DFT results

[PBEsol] ScPd2Sb in I4/mmm (remark: doubtful): Drude plasma energy (mean over directions) = 1.746 eV, Drude plasma energy (in the basal plane) = 1.728 eV